12R-Ba4ZrRu3O12, neutral vacancy on the O sublattice (VO), site 18h at 0.16 0.84 0.46, O-rich | r2SCAN meta-GGA | ΔE_f without atomic relaxation: 4.11 eV | net magnetic moment change Δμ: 0.0 Bohr magnetons
Ru7B3 [P6_3mc], neutral vacancy on the B sublattice (VB), B-rich | r2SCAN meta-GGA | ΔE_f without atomic relaxation: 1.44 eV | net magnetic moment change Δμ: 0.0 Bohr magnetons
cubic SrF2 [Fm-3m], neutral vacancy on the F sublattice (VF), F-rich | r2SCAN meta-GGA | ΔE_f without atomic relaxation: 6.95 eV | net magnetic moment change Δμ: 1 Bohr magnetons
AgZnAsS3 [Cc], neutral Zn vacancy, Zn-rich | r2SCAN meta-GGA | ΔE_f without atomic relaxation: 3.86 eV
Ba2Cu5F14 [C2/c], neutral vacancy on the Ba sublattice (VBa), Ba-rich | r2SCAN meta-GGA | ΔE_f without atomic relaxation: 12.12 eV
Fe13Ga3 [Amm2], neutral Ga vacancy, site 2b at 0.5 0 0.53, Ga-rich | r2SCAN meta-GGA | ΔE_f without atomic relaxation: 2.58 eV
Sr2Fe3O3Se2 [Pbam], neutral vacancy on the Se sublattice (VSe), Se-rich | r2SCAN meta-GGA | ΔE_f without atomic relaxation: 3.89 eV | net magnetic moment change Δμ: 0.0 Bohr magnetons
HfCuSi2 [P4/nmm], neutral vacancy on the Si sublattice (VSi), site 2c at 0.25 0.25 0.83, Si-rich | r2SCAN meta-GGA | ΔE_f without atomic relaxation: 2.15 eV | net magnetic moment change Δμ: 0.0 Bohr magnetons
WRu3 [P-6m2], neutral vacancy on the Ru sublattice (VRu), site 1b at 0 0 0.5, Ru-rich | r2SCAN meta-GGA | ΔE_f without atomic relaxation: 2.86 eV | net magnetic moment change Δμ: 0.0 Bohr magnetons
Ta3S2 [Aem2], neutral vacancy on the S sublattice (VS), site 8d at 0.17 0.04 0.88, S-rich | r2SCAN meta-GGA | ΔE_f without atomic relaxation: 3.65 eV | net magnetic moment change Δμ: 0.0 Bohr magnetons
KErW2O8 [C2/c], neutral O vacancy, site 8f at 0.02 0.39 0.97, O-rich | r2SCAN meta-GGA | ΔE_f without atomic relaxation: 5.91 eV | change in net magnetisation with 4f moments omitted: 0.0 Bohr magnetons
In6S7 [P21/m], neutral In vacancy, site 2e at 0.47 0.25 0.78, In-rich | r2SCAN meta-GGA | ΔE_f without atomic relaxation: 0.51 eV